DFT results

NH4Fe(HPO3)2 (space group P6_3mc) was studied in r²SCAN+U+rVV10 shifted to the HSE06 gap, where its zero-frequency electronic refractive index equals 1.68, its ε_∞ equals 2.83, its 589 nm refractive index equals 1.71, its static electronic birefringence equals 0.064, its birefringence Δn at 589 nm equals 0.074 and its ν_d equals 28.
Holes in CrO3 (space group Ama2) was studied in HSE06 + spin-orbit coupling, where its thermopower at 300 K for a doping level of 1e+18 cm⁻³ equals 734 uV/K, its thermopower at 300 K for a doping level of 1e+19 cm⁻³ equals 536 uV/K, its thermopower at 300 K for a doping level of 1e+20 cm⁻³ equals 338 uV/K and its thermopower at 300 K for a doping level of 1e+21 cm⁻³ equals 149 uV/K.
Sr2N2F (space group C2/c) was studied in r²SCAN+D3(BJ)+SOC, where its E_f equals -1.74 eV/atom.
Bi3Te2Se2 (space group C2/m) was studied in r²SCAN+rVV10, where its elastic constant C44 equals 4.7 GPa, its elastic constant C55 equals 4.0 GPa, its elastic constant C66 equals 7.9 GPa, its elastic constant C15 equals 4.0 GPa, its elastic constant C25 equals 2.9 GPa and its elastic constant C35 equals 5.1 GPa.
Within r²SCAN with HSE06 band edges, a substitutional iron impurity at the gallium site in AuGaS2 (gold gallium sulfide) (space group Cc) (at the chemical potential limit most favorable to the defect) is found to have an energy of formation for net charge 0 with the electron chemical potential at the VBM of 0.42 eV, an energy of formation for net charge -1 with the electron chemical potential at the VBM of 1.18 eV, an energy of formation for net charge -2 with the electron chemical potential at the VBM of 3.52 eV and an energy of formation for net charge -3 with the electron chemical potential at the VBM of 6.47 eV.
Within HSE06, SrZnMnF6 (space group P312) is found to have a maximum magnitude of the atomic-sphere moment μ(Mn) of 4.28 Bohr magnetons.
Ag3Zn6Al (space group P21/m) was studied in r2SCAN, where its ρλ figure of merit along the worst transport axis equals 12.8 ×10⁻¹⁶ Ω m².
ordered PtSe0.5S0.5 (space group Fmmm) (uniaxially strained by -0.75% along [100]) was studied in PET-OMAD-S (machine-learned potential), where its lowest optical-branch frequency at the BZ center (negative for an imaginary mode) equals 54.31 cm^-1.